{"compound": "SnPt₂MgSr", "space_group": "I4̄m2, No. 119", "method": "PET-MAD-S 1.6 (machine-learned potential)", "unit-cell volume (Z = 2) [Å³]": 222.7}
{"compound": "strontium hexaboride (SrB₆)", "space_group": "Pm3̄m, No. 221", "method": "AM05", "cell volume [Å³]": 72.94, "number of atoms in the cell": 7, "volume per atom [Å³]": 10.42}
{"compound": "SnAuYTe₃", "space_group": "P2₁/m, No. 11", "method": "r2SCAN+rVV10", "cell volume (12 atoms) [Å³]": 354.6}
{"compound": "TiWS3Se", "space_group": "P3m1", "method": "rev-vdW-DF2", "volume of the conventional unit cell (12 atoms) [Å³]": 228.9}
{"compound": "Ni₃Ru", "space_group": "I4/mmm, No. 139", "method": "AM05", "unit cell volume [Å³]": 88.33, "number of atoms in the cell": 8}
{"compound": "ZnCd₂HgSe₄", "space_group": "I4̄2m, No. 121", "method": "r2SCAN meta-GGA", "unit-cell volume [Å³]": 437.1, "number of formula units Z": 2}
{"compound": "SrSi₇P₁₀", "space_group": "P1, No. 1", "method": "r2SCAN meta-GGA", "unit cell volume (Z = 1) [Å³]": 365.9}
{"compound": "ε-tricobalt nitride", "method": "r2SCAN meta-GGA", "unit cell volume (8 atoms) [Å³]": 76.13, "volume per atom [Å³]": 9.516}